Computed values

Crystal & Space group & Method & Result \\
\hline
Nb2MgO4 & Pm, #6 & r2SCAN meta-GGA & cell volume (Z = 1) 78.26 Å³ \\
GaZn3Ca & I4mm, #107 & r2SCAN meta-GGA & cell volume (Z = 2) 186.6 Å³; volume per atom 18.66 Å³ \\
Bi3VO7 & P-1 & r2SCAN meta-GGA & cell volume (44 atoms) 687.7 Å³ \\
Ba2As & Cmc21, #36 & r2SCAN+rVV10 & cell volume (Z = 4) 492.7 Å³ \\
Au2Al & Pnma & DFT (PBEsol) & cell volume 194.5 Å³; number of formula units Z 4; volume per atom 16.21 Å³ \\
Ga4ZrY & I-4m2, #119 & r2SCAN meta-GGA & cell volume 232.1 Å³; number of formula units Z 2 \\
NbAlRb2O5 & P-6m2, #187 & r2SCAN meta-GGA & cell volume (Z = 2) 286.6 Å³ \\
PdGe2 & C2/m & r2SCAN meta-GGA & cell volume (Z = 4) 210.5 Å³ \\
Mg3Se2Te & Imm2, #44 & DFT (PBEsol) & cell volume (12 atoms) 340.4 Å³ \\
PtMn4Zr5 & P4/mmm, #123 & r2SCAN meta-GGA & cell volume 188.0 Å³; number of formula units Z 1 \\
Al3CuFe2 & P4/mmm, #123 & DFT (PBEsol) & cell volume (6 atoms) 71.22 Å³; volume per atom 11.87 Å³ \\
HfAgTlSeS2 & P21/m, #11 & r2SCAN meta-GGA & cell volume (12 atoms) 289.3 Å³ \\
ScGaB2O6 & R-3, #148 & r2SCAN+rVV10 & cell volume (hexagonal axes, 30 atoms) 276.3 Å³ \\
Ga2Cu2Se3S & C2, #5 & r2SCAN meta-GGA & cell volume 334.7 Å³; number of formula units Z 2 \\
pyrochlore Pb2Ta2O7 & Fd-3m & r2SCAN meta-GGA & cell volume (Z = 8) 1237 Å³ \\
SnCa6Sr & P4/mmm, #123 & DFT (PBEsol) & cell volume (Z = 1) 291.1 Å³; volume per atom 36.38 Å³ \\
VZnF6 & P-1, #2 & r2SCAN+U & cell volume 98.48 Å³; number of atoms in the cell 8 \\
Pd2AgSn2 & P3m1 & DFT (PBEsol) & cell volume (Z = 1) 95.31 Å³ \\
Sb2Se5 & C2/m & r2SCAN+D3(BJ) & cell volume 455.8 Å³; number of formula units Z 2 \\
In8IrLa2 & P4/mmm, #123 & DFT (PBEsol) & cell volume (Z = 1) 268.5 Å³ \\
CdCaBaSe3 & Cmcm, #63 & r2SCAN meta-GGA & cell volume (Z = 4) 697.5 Å³ \\
CsK2TlCl4 & P2/m & DFT-LDA & cell volume 245.6 Å³; number of formula units Z 1 \\
ScTe2 & P-1 & PET-OMat-S (machine-learned potential) & cell volume (Z = 2) 186.2 Å³ \\
GaSc2N3 & C2/m, #12 & PET-OMat-S (machine-learned potential) & cell volume 264.0 Å³; number of formula units Z 4; volume per atom 11.00 Å³ \\